First-principles data

| formula | symmetry | theory | result |
|---|---|---|---|
| Pd12AuIn3 | P4/mmm | r2SCAN meta-GGA | interband ε2 (0.5 eV) 144; interband ε2 (0.75 eV) 72; interband ε2 (1 eV) 37; interband ε2 (1.25 eV) 26; interband ε2 (1.5 eV) 25; interband ε2 (2 eV) 18 |
| Pa2NiC2 | #139 | r2SCAN meta-GGA | interband ε2 (3 eV) 23; interband ε2 (5 eV) 8.1 |